Task: estimate the LAK result for C15 V₂Zr in No. 227 (remark: in its own antiferromagnetic order).
Answer: net moment 0.0 μB/atom